Ti3C2Sb (P6_3/mmc) | r2SCAN | bare plasma frequency ωpl 4.61 eV | root-mean-square Fermi velocity 5.25 ×10⁵ m/s | interconnect figure of merit ρλ 13.3 ×10⁻¹⁶ Ω m² | smallest intraband plasma frequency 2.71 eV | largest principal value of ωp 5.31 eV | resistivity × MFP along the best axis 10.1 ×10⁻¹⁶ Ω m²
La2Rh4Sn3Bi (P-4m2) | r2SCAN | bare plasma frequency ωpl 3.58 eV | root-mean-square Fermi velocity 4.30 ×10⁵ m/s | interconnect figure of merit ρλ 17.2 ×10⁻¹⁶ Ω m² | smallest intraband plasma frequency 2.04 eV | largest principal value of ωp 4.14 eV | resistivity × MFP along the best axis 12.9 ×10⁻¹⁶ Ω m²
Zr2Ti4Zn3C3 (C2/c) | r2SCAN | bare plasma frequency ωpl 2.42 eV | root-mean-square Fermi velocity 2.41 ×10⁵ m/s | interconnect figure of merit ρλ 23.3 ×10⁻¹⁶ Ω m² | smallest intraband plasma frequency 1.50 eV | largest principal value of ωp 2.82 eV | resistivity × MFP along the best axis 18.3 ×10⁻¹⁶ Ω m²
PtNiSr2O6 (P2_1/c) | r2SCAN+U | bare plasma frequency ωpl 0.99 eV | root-mean-square Fermi velocity 1.22 ×10⁵ m/s | interconnect figure of merit ρλ 67.2 ×10⁻¹⁶ Ω m² | smallest intraband plasma frequency 0.89 eV | largest principal value of ωp 1.05 eV | resistivity × MFP along the best axis 59.2 ×10⁻¹⁶ Ω m²
VCrMnSe4 (Cm) | r2SCAN | bare plasma frequency ωpl 1.39 eV | root-mean-square Fermi velocity 2.14 ×10⁵ m/s | interconnect figure of merit ρλ 57.9 ×10⁻¹⁶ Ω m² | smallest intraband plasma frequency 0.72 eV | largest principal value of ωp 2.00 eV | resistivity × MFP along the best axis 28.7 ×10⁻¹⁶ Ω m²
CaScTe2 (R-3m) | r2SCAN+rVV10 | bare plasma frequency ωpl 3.52 eV | root-mean-square Fermi velocity 4.85 ×10⁵ m/s | interconnect figure of merit ρλ 20.1 ×10⁻¹⁶ Ω m² | smallest intraband plasma frequency 2.82 eV | largest principal value of ωp 3.82 eV | resistivity × MFP along the best axis 17.1 ×10⁻¹⁶ Ω m²
SrGa5 (I4/mmm) | r2SCAN | bare plasma frequency ωpl 4.99 eV | root-mean-square Fermi velocity 9.20 ×10⁵ m/s | interconnect figure of merit ρλ 19.7 ×10⁻¹⁶ Ω m² | smallest intraband plasma frequency 1.49 eV | largest principal value of ωp 6.02 eV | resistivity × MFP along the best axis 13.9 ×10⁻¹⁶ Ω m²
Ca3Sr2As3 (P6_3/mcm) | r2SCAN+rVV10 | bare plasma frequency ωpl 0.84 eV | root-mean-square Fermi velocity 2.90 ×10⁵ m/s | interconnect figure of merit ρλ 210 ×10⁻¹⁶ Ω m² | smallest intraband plasma frequency 0.57 eV | largest principal value of ωp 1.21 eV | resistivity × MFP along the best axis 109 ×10⁻¹⁶ Ω m²
CdNd2Ge2 (P4/mbm) | r2SCAN | bare plasma frequency ωpl 2.71 eV | root-mean-square Fermi velocity 4.59 ×10⁵ m/s | interconnect figure of merit ρλ 32.8 ×10⁻¹⁶ Ω m² | smallest intraband plasma frequency 2.46 eV | largest principal value of ωp 3.14 eV | resistivity × MFP along the best axis 22.8 ×10⁻¹⁶ Ω m²
Al8La (I4/mmm) | r2SCAN | bare plasma frequency ωpl 6.39 eV | root-mean-square Fermi velocity 8.59 ×10⁵ m/s | interconnect figure of merit ρλ 11.1 ×10⁻¹⁶ Ω m² | smallest intraband plasma frequency 6.18 eV | largest principal value of ωp 6.81 eV | resistivity × MFP along the best axis 10.5 ×10⁻¹⁶ Ω m²
Zn2PtLa2 (C2/m) | r2SCAN | bare plasma frequency ωpl 3.21 eV | root-mean-square Fermi velocity 3.40 ×10⁵ m/s | interconnect figure of merit ρλ 17.7 ×10⁻¹⁶ Ω m² | smallest intraband plasma frequency 2.59 eV | largest principal value of ωp 3.64 eV | resistivity × MFP along the best axis 14.1 ×10⁻¹⁶ Ω m²
Al5Pt3Si (C2/c) | r2SCAN | bare plasma frequency ωpl 5.72 eV | root-mean-square Fermi velocity 7.87 ×10⁵ m/s | interconnect figure of merit ρλ 12.8 ×10⁻¹⁶ Ω m² | smallest intraband plasma frequency 5.53 eV | largest principal value of ωp 5.90 eV | resistivity × MFP along the best axis 12.2 ×10⁻¹⁶ Ω m²